DFT results

According to r²SCAN, rhombohedral ScVMn₄ (No. 160) has a cell volume (hexagonal axes, Z = 3) of 278.1 Å³ and a volume per atom of 15.45 Å³.
At the r²SCAN level, tetragonal Ti₂SiGeO₈ (No. 119) shows a cell volume of 242.8 Å³ and a number of formula units Z of 2.
At the r²SCAN level, hexagonal Y₅AgSn₃ (No. 193) shows a cell volume of 484.2 Å³ and a number of formula units Z of 2.
At the SevenNet-0+D3(BJ) (machine-learned potential) level, Rb2TiF4Cl2 (C2/m) shows a cell volume (Z = 2) of 376.5 Å³.
According to GGA-PBEsol, monoclinic Ca₂LaLuCu₂Se₆ (No. 6) has a cell volume of 285.6 Å³ and a number of formula units Z of 1.
According to r2SCANh, tetragonal Ba₂ZnSe₂F₂ (No. 115) has a cell volume of 163.7 Å³ and a number of formula units Z of 1.
According to PET-OMat-S+D3(BJ) (machine-learned potential), InS (C2/m) has a cell volume (Z = 4) of 179.6 Å³.
According to rigid-ion Morse (force field), BaTiO3 (Amm2) (remark: doubtful) has a cell volume of 128.2 Å³, a number of atoms in the cell of 10 and a volume per atom of 12.82 Å³.
According to r²SCAN, monoclinic Ti₃CuGa₃ (No. 12) has a cell volume (Z = 4) of 429.1 Å³.
At the r2SCAN+rVV10 level, monoclinic KHgSbS₃ (No. 15) shows a cell volume of 1268 Å³, a number of atoms in the cell of 48 and a volume per atom of 26.41 Å³.
At the r2SCAN+U level, La2Mn7O10 (P-1) shows a cell volume of 512.6 Å³, a number of formula units Z of 2 and a volume per atom of 13.49 Å³.
At the PET-OMAD-S+D3(BJ) (machine-learned potential) level, rhombohedral SrSbSe₃ (No. 148) shows a cell volume (hexagonal axes, 30 atoms) of 882.4 Å³.
At the GGA-PBEsol level, tetragonal Sc₄Ru₃Pd (No. 141) shows a cell volume (32 atoms) of 515.9 Å³.
At the GGA-PBEsol level, rhombohedral NaScTe₂ (No. 166) shows a cell volume (hexagonal axes) of 335.6 Å³ and a number of atoms in the cell of 12.
According to PBEsol0, tetragonal Cs₂MoOF₅ (No. 107) has a cell volume of 374.2 Å³ and a number of atoms in the cell of 18.
At the r²SCAN level, hexagonal P (No. 194) shows a cell volume of 106.4 Å³ and a number of atoms in the cell of 4.
According to GGA-PBE, NiO (R-3m) has a cell volume (hexagonal axes) of 55.51 Å³ and a number of formula units Z of 3.
According to r2SCAN+D3(BJ), Mo4S7Se (Cm) has a cell volume (24 atoms) of 436.5 Å³.
According to r²SCAN, monoclinic Hf₂Fe₇ (No. 12) has a cell volume (18 atoms) of 246.8 Å³.
At the r²SCAN level, rhombohedral AgRuF₆ (No. 148) shows a cell volume (hexagonal axes, Z = 3) of 307.2 Å³.
According to HSE, cubic Sc₄PSe₃ (No. 221) has a cell volume (8 atoms) of 157.4 Å³.
At the r²SCAN level, B6P3BiSb2 (P3m1) shows a cell volume of 182.7 Å³ and a number of formula units Z of 1.
At the GGA-PBEsol level, KAuS3 (C2/c) shows a cell volume of 511.0 Å³ and a number of atoms in the cell of 20.
At the sX-LDA level, trigonal CsLiTeSe (No. 156) shows a cell volume of 134.3 Å³, a number of formula units Z of 1 and a volume per atom of 33.56 Å³.